Calculated properties

With r2SCAN+rVV10, we obtain for CuZrF6·4H2O (space group No. 14) an rms displacement of F along the a axis at 298 K of 0.184 Å, a root-mean-square displacement of fluorine atoms along b at 298 K of 0.157 Å and a square root of the c-axis mean-square displacement (MSD) of F at 298 K of 0.153 Å. Calculations on Ti4Al (space group I4/mmm) with r2SCAN yield a N(E) within ~0.2 eV of EF of 1.157 states/eV per atom.